First-principles data

Task: estimate the r2SCAN result for tetragonal CoMoNb2 [P4/mmm, no. 123].
Answer: mean ε2 over 800–2500 nm (interband only, no Drude term) 37